First-principles data

hexagonal CsRhTe2 (#194)
functional: r2SCAN+rVV10
energy of formation: -0.73 eV/atom

monoclinic Ba2CaMoO6 (#12)
functional: revTPSS
remark: doubtful: it includes the strain energy of another functional's geometry
energy of formation: -2.71 eV/atom

Cu2AgAu4 (Pbam)
functional: DFT (r2SCAN)
mean interband ε2 from 800 to 2500 nm: 25

chalcopyrite BeSnAs2 (#122)
functional: DFT (r2SCAN)
volume: 22.2 Å³/atom

SrZrTeO6 (P312), at 6 GPa
functional: DFT (PBEsol)
median energy of the optical transitions: 8.918 eV

orthorhombic V2CrGa (#40)
functional: DFT (r2SCAN)
energy of formation: -0.17 eV/atom

rhombohedral Ba2Pd6SiB (#166)
functional: DFT (r2SCAN)
interband ε2 (0.5 eV): 79
interband ε2 (0.75 eV): 39
interband ε2 (1 eV): 23
interband ε2 (1.25 eV): 12
interband ε2 (1.5 eV): 11
interband ε2 (2 eV): 18

non-crystalline Ge12Si15Te38Se35
functional: r2SCAN+rVV10
remark: a learned potential made the glass
harmonic heat capacity (500 K): 0.273 J/(g K)
harmonic heat capacity (600 K): 0.275 J/(g K)